Calculated properties

When Zn$_2$SiO$_4$ (I-42d, #122) is calculated with r2SCAN meta-GGA, the principal EFG component V$_{zz}$ at the Zn site is 3.40 ×10²¹ V/m², the asymmetry parameter of the electric field gradient at Zn is 0.86, the magnitude of C$_Q$(Zn) is 10.0 MHz, the maximum zinc nuclear quadrupole resonance (NQR) frequency is 2.72 MHz, the principal EFG component V$_{zz}$ at the Si site is 0.23 ×10²¹ V/m² and the asymmetry parameter of the electric field gradient at Si is 0.00.
We ran r2SCAN meta-GGA on Al$_2$Rh$_3$W (P4/mmm, #123) and found that its Rh–Al nearest-neighbor distance is 2.55 angstrom and its W–Rh nearest-neighbor distance is 2.76 angstrom.
When EuLiSiO$_4$ (P2$_1$/c, #14) is calculated with r2SCAN meta-GGA, the V/N is 12.4 A^3/atom.
We ran r2SCAN meta-GGA on wulfenite (MoPbO$_4$) and found that its mean onsite force constant of the lead atoms is 70 N/m, its mean onsite force constant of the molybdenum atoms is 897 N/m and its mean onsite force constant of the oxygen atoms is 223 N/m.
We ran HSE06 hybrid DFT on ZnTe (I4/m, #87) and found that its theoretical minimum direct band gap is 2.040 eV. In the lab, ZnTe (F-43m) shows a band gap of 2.26 eV (bulk).
We ran r2SCAN meta-GGA on ordered Pd$_8$Sb$_{0.5}$P$_{2.5}$ (P-1, #2) and found that its 3p-projected electron count per P site in the occupied bands is 3.5 and its phosphorus 3p band centre (filled states only, Fermi level at zero) is -5.18 eV.
When C$_{11}$H$_{20}$N$_2$O$_4$ (P-1, #2) is calculated with r2SCAN+rVV10, the average partial charge on carbon by Bader partitioning is 0.49 e, the average partial charge on hydrogen by Bader partitioning is 0.06 e, the average partial charge on oxygen by Bader partitioning is -1.13 e and the average partial charge on nitrogen by Bader partitioning is -1.07 e.
When Ra2AgO3 (Immm) is calculated with r2SCAN meta-GGA, the reflection dip wavelength λ$_{dip}$ is 460 nm and the R$_{min}$ at the reflectivity dip is 14 %.
When Ga$_6$Mg$_2$Y (P6/mmm, #191) is calculated with r2SCAN meta-GGA, the spectral width of the hyperbolic regime is 0.00 eV and the average interband dielectric loss factor ε″ over the 800–2500 nm band is 43.
When AlLa$_5$Si$_2$O$_{13}$ (Pm, #6) is calculated with r2SCAN meta-GGA, the V/N is 14.2 A^3/atom.
When AlAsO$_4$ (Cmmm, #65) (temperature: 300 K) is calculated with r2SCAN meta-GGA, the 50% thermal conductivity accumulation frequency is 148 1/cm and the 90% thermal conductivity accumulation frequency is 380 1/cm.
We ran vdW-DF3-opt2 on Pt$_3$NiNb$_8$ (I4mm, #107) and found that its DOS within ~0.4 eV of E$_F$ is 0.855 states/eV per atom and its ΔH$_{mix}$ relative to Nb$_2$Pt (P4/nmm) and Nb$_2$Ni (P4/nmm) is -0.142 meV per atom.
When InZnRh$_2$ (Fm-3m, #225) is calculated with r2SCAN+rVV10, the net magnetic moment μ is 0.00 μB per atom.
We ran r2SCAN meta-GGA on Pr$_3$AsSe$_2$(001) (Immm, #71) and found that its surface energy per unit area is 0.82 J m⁻².
When Sn on As's site in Hf2RhIrAs2 (Pm) (site 1b at 0.62 0.5 0.38) is calculated with HSE06 hybrid DFT, the acceptor level (0/-1) above E$_v$ is 0.01 eV and the acceptor level (0/-1) below E$_c$ is 0.55 eV.
When MoNi$_2$S$_5$ (P2/m, #10) is calculated with r2SCAN+rVV10 (remark: the magnetic order is undecided), the largest site-resolved magnetic moment is 0.45 μB, the volume magnetization μ$_{0M}$ is 0.00 T, the absolute value of the spin polarization at E$_F$ is 0.00 % and the magnetic energy difference ΔE = E$_{other}$ − E$_{FM}$ (lowest-energy other order) is -2 meV per magnetic atom.
When S vacancy in DyPS4 (I41/acd) (site 32g at 0.09 0.11 0.0) is calculated with r2SCAN with HSE06 band edges (remark: further charges may be stable), the photoluminescence linewidth at 300 K for recombination of a conduction-band electron with the defect in charge state +1 is 0.57 eV.
We ran HSE06 hybrid DFT on Cu$_2$SbF$_8$ (C2/m, #12) and found that its theoretical E$_g$ (one spin channel) is 3.40 eV.
When SnCo$_4$Zr (F-43m, #216) is calculated with HSE06 hybrid DFT, the theoretical bandgap is 0.00 eV.
When a lithium self-interstitial in Al$_3$LiCs$_2$F$_{12}$ (R-3m, #166) (defect formation energy minimized over growth conditions) is calculated with r2SCAN with HSE06 band edges (remark: further charges may be stable), the E$_{form}$ (E$_F$ at midgap) is -0.99 eV.
We ran HSE06 hybrid DFT on NaTl2PaS4 (P2/m) and found that its theoretical smallest valence-to-conduction band separation at the same k-point is 2.25 eV, its bandgap calculated with spin–orbit coupling (SOC) is 1.54 eV and its theoretical SOC-corrected minimum direct gap is 1.96 eV.
We ran DFT (PBEsol) on FeCaBaN$_2$ (C2/m, #12) and found that its V/N is 18.7 A^3/atom.
When Al$_7$CrTi$_{24}$ (P-6m2, #187) (double counting: fixed, bands: r2scan, kelvin: 600) is calculated with r2SCAN+DMFT at 600 K with a fixed double counting, paramagnetic, the DMFT bandgap E$_g$ in the PM phase is 0.0 eV, the DMFT mass enhancement 1/Z is 1.29, the coefficient of the T-linear electronic heat capacity per formula unit in DMFT is 55.4 mJ/(mol K²), the largest long-lived local moment along one axis in paramagnetic DMFT is 1.26 μB and the max. local √⟨m_z²⟩ (DMFT) is 2.53 μB.
We ran r2SCAN meta-GGA on In$_5$AgSe$_8$ (P-42m, #111) and found that its powder SHG coefficient is 42.5 pm/V, its max. d$_{SHG}$ (all polarizations parallel) is 58.1 pm/V and its Miller's ratio is 0.167 pm/V.
We ran r2SCAN meta-GGA on TlBO$_2$ (P4$_1$, #76) and found that its energy above the convex hull is 0.0 meV per atom, its cohesive energy of the solid is 5.46 eV atom⁻¹, its volumetric mass density is 6.35 g cm⁻³ and its DFT+SOC formation energy is -1.929 eV atom⁻¹.
When V$_2$BaF$_6$(11-20) (P-31m, #162) (8.3 Å thick) is calculated with HISS (remark: not the ground state), the largest atomic spin magnetic moment is 2.461 μB.
We ran r2SCAN+rVV10 on Y$_3$Te$_2$Se$_2$ (C2/m, #12) and found that its Fermi-level DOS including spin-orbit effects is 0.28 per eV per atom.
We ran MACE-MPA-0 (machine-learned potential) on TiGe3Te8 (P2) and found that its V/N is 29.8 A^3/atom.
We ran PET-OMat-S+D3(BJ) (machine-learned potential) on ordered Sc$_{0.75}$Ga$_{0.25}$N (I4/mmm, #139) (external pressure of 2.5 GPa) and found that its lowest Γ-point phonon frequency excluding acoustic modes (imaginary reported as negative) is 111.7 1/cm.
We ran r2SCAN+U on Mo$_2$Dy$_5$O$_{12}$ (C2, #5) and found that its Mo–O nearest-neighbor distance is 1.87 angstrom and its Dy–O nearest-neighbor distance is 2.22 angstrom.
When GaZnHf (C2/m, #12) is calculated with r2SCAN meta-GGA, the ε$_2$ at 3 eV excluding the intraband (Drude) term is 17 and the ε$_2$ at 5 eV excluding the intraband (Drude) term is 15.
We ran r2SCAN+rVV10 on Al$_2$ZnGeSb$_4$ (Pmn2$_1$, #31) and found that its κ$_L$ along a at 300 K (BTE, r2SCAN) is 22.24 W/(m·K), its lattice thermal conductivity along the b axis at 300 K (BTE, r2SCAN) is 21.58 W/(m·K), its phonon thermal conductivity along the c axis at 300 K from r2SCAN Boltzmann transport calculations is 23.38 W/(m·K), its phonon mean free path at 50% cumulative lattice thermal conductivity at 300 K (BTE, r2SCAN) is 786.5 nm, its average lattice thermal conductivity κ$_L$ at 300 K without isotope scattering (Boltzmann transport equation, r2SCAN) is 22.88 W/(m·K) and its four-phonon contribution to the total scattering rate of heat-carrying phonons at 300 K (BTE, r2SCAN) is 14.6 %.